Calculated properties

r²SCAN+rVV10 run on hexagonal Ba3SbBO3 (P63/mmc) finished: number of electrons in occupied 5p states per Ba atom = 5.9, band center ε_5p − E_VBM of occupied Ba states = -12.88 eV, number of electrons in occupied 5s states per Sb atom = 1.8, band center ε_5s − E_VBM of occupied Sb states = -7.39 eV, number of electrons in occupied 5p states per Sb atom = 4.9, band center ε_5p − E_VBM of occupied Sb states = -0.52 eV
r²SCAN+U run on Ca3Cu2O4F2 (I4/mmm) finished: number of electrons in occupied 3d states per Cu atom = 9.2, band center ε_3d − E_VBM of occupied Cu states = -3.88 eV, number of electrons in occupied 2p states per O atom = 5.3, band center ε_2p − E_VBM of occupied O states = -2.83 eV, number of electrons in occupied 2p states per F atom = 5.8, band center ε_2p − E_VBM of occupied F states = -4.58 eV
DFT (r2SCAN) run on tetragonal Al6NiLa (P4/mmm) finished: number of electrons in occupied 3p states per Al atom = 2.2, occupied Al 3p band center relative to the Fermi level = -3.39 eV
r²SCAN+rVV10 run on triclinic C5H6N2O2S (P-1) finished: number of electrons in occupied 2p states per N atom = 3.4, band center ε_2p − E_VBM of occupied N states = -6.12 eV, number of electrons in occupied 3p states per S atom = 4.3, band center ε_3p − E_VBM of occupied S states = -1.45 eV
DFT (r2SCAN) run on Sc3CoPt2 (Cmmm) finished: number of electrons in occupied 3d states per Sc atom = 1.9, occupied Sc 3d band center relative to the Fermi level = -2.61 eV, number of electrons in occupied 3d states per Co atom = 7.8, occupied Co 3d band center relative to the Fermi level = -2.13 eV, number of electrons in occupied 5d states per Pt atom = 9.0, occupied Pt 5d band center relative to the Fermi level = -3.94 eV
r²SCAN+rVV10 run on C10H16Cl4CoN6O2 (C2/c) finished: number of electrons in occupied 3d states per Co atom = 7.3, band center ε_3d − E_VBM of occupied Co states = -2.12 eV, number of electrons in occupied 2p states per C atom = 2.4, band center ε_2p − E_VBM of occupied C states = -6.54 eV, number of electrons in occupied 2p states per O atom = 4.6, band center ε_2p − E_VBM of occupied O states = -4.43 eV
DFT (r2SCAN) run on orthorhombic Al4Pd2YCa (Amm2) finished: number of electrons in occupied 4d states per Y atom = 2.1, occupied Y 4d band center relative to the Fermi level = -2.29 eV, number of electrons in occupied 4d states per Pd atom = 9.3, occupied Pd 4d band center relative to the Fermi level = -3.98 eV, number of electrons in occupied 3p states per Al atom = 2.3, occupied Al 3p band center relative to the Fermi level = -2.72 eV
DFT (r2SCAN) run on HfBe (Cmcm) finished: number of electrons in occupied 5d states per Hf atom = 2.8, occupied Hf 5d band center relative to the Fermi level = -1.54 eV
r²SCAN+rVV10 run on Ca4SbNTe (Cmcm) finished: number of electrons in occupied 5s states per Sb atom = 1.8, band center ε_5s − E_VBM of occupied Sb states = -8.37 eV, number of electrons in occupied 5p states per Sb atom = 5.0, band center ε_5p − E_VBM of occupied Sb states = -1.38 eV, number of electrons in occupied 2p states per N atom = 4.9, band center ε_2p − E_VBM of occupied N states = -1.55 eV
DFT (r2SCAN) run on CaMgZn4 (F-43m) finished: number of electrons in occupied 3d states per Zn atom = 10, occupied Zn 3d band center relative to the Fermi level = -7.67 eV
r²SCAN+rVV10 run on orthorhombic CuRbCsAs (Ama2) finished: number of electrons in occupied 5p states per Cs atom = 5.9, band center ε_5p − E_VBM of occupied Cs states = -9.77 eV, number of electrons in occupied 4p states per Rb atom = 6.0, band center ε_4p − E_VBM of occupied Rb states = -12.62 eV, number of electrons in occupied 3d states per Cu atom = 9.8, band center ε_3d − E_VBM of occupied Cu states = -2.03 eV
DFT (r2SCAN) run on monoclinic InIr2Sr2 (C2/c) finished: number of electrons in occupied 5d states per Ir atom = 8.4, occupied Ir 5d band center relative to the Fermi level = -1.98 eV, number of electrons in occupied 5s states per In atom = 1.4, occupied In 5s band center relative to the Fermi level = -5.62 eV, number of electrons in occupied 5p states per In atom = 2.4, occupied In 5p band center relative to the Fermi level = -2.34 eV